Computed values

1. TaSiAs (space group P4/nmm): r²SCAN + SOC (remark: The undoped crystal's own electrons and holes change the coefficient by 10 μV/K or more up to 10²¹ per cm³ at 300 K, up to 10²¹ at 600 K and up to 10²¹ at 900 K, and the second set's often at heavier doping and lower temperature too. Those values hang on the overlap, and on giving electrons and holes the same relaxation time. r2SCAN can close a real gap. HSE06 gives these bands no gap) undoped conductivity over relaxation time (a, 300 K) 96 ×10¹⁸ per Ω m s, undoped conductivity over relaxation time (a, 600 K) 110 ×10¹⁸ per Ω m s, undoped conductivity over relaxation time (a, 900 K) 120 ×10¹⁸ per Ω m s, undoped conductivity over relaxation time (c, 300 K) 110 ×10¹⁸ per Ω m s, undoped conductivity over relaxation time (c, 600 K) 120 ×10¹⁸ per Ω m s, undoped conductivity over relaxation time (c, 900 K) 120 ×10¹⁸ per Ω m s
2. PbCd2SeTe2 (space group Cm): PET-OMAD-S (machine-learned potential) formation energy -0.3 eV/atom
3. Hf2Mn3Al (space group P6_3/mmc), j: 0.6, double counting: fixed, bands: pbesol, kelvin: 600: PBEsol+DMFT at 600 K with J = 0.6 eV and a fixed double counting magnetic ions' share of the states at the poorer edge of the gap by DMFT, taken as 0 if there is no gap or a wide band sets it 0.00 %
4. Mo3Ga(100) contact on CdO(100): r²SCAN+rVV10 with HSE06 band edges (remark: this method failed a lab check: a barrier's change between two metals on one substrate) electron barrier -0.80 eV, hole barrier 1.68 eV
5. PtGe2 (space group Pnnm), -2% biaxial strain in the (001) plane: HSE06 density of states within about 0.2 eV of the Fermi level 0.319 states/eV per atom, energy relative to the unstrained cell 12.90 meV/atom, mean in-plane stress, positive in tension -5.321 GPa
6. GeTiO4 (space group Cc): HSE12 calculated smallest direct gap 6.899 eV
7. BiTiSbO6 (space group P312): HSE06 calculated least direct gap 3.13 eV, calculated band gap with spin-orbit coupling 2.91 eV, calculated least direct gap with spin-orbit coupling 2.92 eV
8. HfTaMo (space group Imma): r²SCAN volume 19 Å³/atom